First-principles data

cubic AuSr₂As (space group Fm-3m, cubic) by MACE-MPA-0 (machine-learned potential) → unit cell volume (Z = 4) 452.9 Å³, volume per atom 28.31 Å³
Ba2CN2Cl2 (space group C2/m) by DFT-PBEsol → unit cell volume 336.0 Å³, number of formula units Z 2